Computed values

Q: What does MACE-MPA-0 (machine-learned potential) give for SnSi6C [P-42m]?
A: The volume of the unit cell (Z = 1) is 150.1 Å³.

Task: estimate the DFT-LDA result for A15 GaNb3.
Answer: volume of the unit cell 131.1 Å³ and number of formula units Z 2

Q: What does r2SCAN+rVV10 give for Al4SeS5 [P1]?
A: The volume of the unit cell is 221.2 Å³, the number of formula units Z is 1 and the volume per atom is 22.12 Å³.

Task: estimate the r²SCAN result for Au8SnSb2 [P-1].
Answer: volume of the unit cell (Z = 1) 229.9 Å³ and volume per atom 20.90 Å³

Task: estimate the DFT-LDA result for CdZnSrF6 [P312].
Answer: volume of the unit cell 130.2 Å³ and number of atoms in the cell 9

Task: estimate the PET-MAD-S 1.6 (machine-learned potential) result for TlNa4Cl4Br [C2/m].
Answer: volume of the unit cell 497.6 Å³ and number of formula units Z 2

Q: What does r2SCAN+U give for CrPdAgF6 [Cm]?
A: The volume of the unit cell (18 atoms) is 249.8 Å³.

Task: estimate the r²SCAN result for PtMo2W6Ta8C8N7 [P-6m2].
Answer: volume of the unit cell (32 atoms) 350.4 Å³

Q: What does r2SCAN+D4 give for triclinic thallium antimony disulfide?
A: The volume of the unit cell is 440.6 Å³ and the number of atoms in the cell is 16.

Task: estimate the r2SCAN+rVV10 result for LaPdBi [P63/mmc].
Answer: volume of the unit cell 157.7 Å³, number of formula units Z 2 and volume per atom 26.29 Å³

Task: estimate the r2SCAN+D3(BJ)-ATM result for Mg2Zn3S5 [C2].
Answer: volume of the unit cell (20 atoms) 410.9 Å³

Task: estimate the r²SCAN result for CuLa5S4 [Cm].
Answer: volume of the unit cell 1038 Å³ and number of formula units Z 4

Task: estimate the PET-MAD-S 1.6 (machine-learned potential) result for β-Ga2O3 [C2/m].
Answer: volume of the unit cell 210.1 Å³ and number of formula units Z 4

Task: estimate the rigid-ion Morse (force field) result for ZnSc2SiO6 [P-6m2].
Answer: volume of the unit cell 111.6 Å³ and number of formula units Z 1

Task: estimate the PET-OMat-S (machine-learned potential) result for Ga3In2Bi5 [I-4m2].
Answer: volume of the unit cell 728.4 Å³ and number of atoms in the cell 20

Task: estimate the r²SCAN result for rhombohedral BiFeO3 [R3c].
Answer: volume of the unit cell (hexagonal axes) 373.4 Å³ and number of formula units Z 6

Q: What does r2SCAN+rVV10 give for Ca2HfZrSb4 [P2/m]?
A: The volume of the unit cell (8 atoms) is 222.1 Å³.

Task: estimate the r2SCAN+rVV10 result for Ta3I7 [Cmce].
Answer: volume of the unit cell 2778 Å³ and number of formula units Z 8

Q: What does r2SCAN+U give for La2AlVO6 [P21/c]?
A: The volume of the unit cell (20 atoms) is 231.0 Å³.

Task: estimate the MACE-MPA-0 (machine-learned potential) result for RuFeTe4 [P2/m].
Answer: volume of the unit cell (6 atoms) 134.8 Å³ and volume per atom 22.47 Å³

Task: estimate the EAM (force field) result for AgMo4 [I4/m].
Answer: volume of the unit cell (Z = 2) 161.7 Å³

Task: estimate the GGA-PBE result for alpha-quartz silicon(IV) oxide [P3221].
Answer: volume of the unit cell (9 atoms) 120.5 Å³

Task: estimate the r2SCAN+rVV10 result for LaAs3S6 [P21/m].
Answer: volume of the unit cell (Z = 2) 466.0 Å³

Task: estimate the r2SCAN+rVV10 result for TmTbH2Br4 [P-6m2].
Answer: volume of the unit cell (Z = 1) 173.0 Å³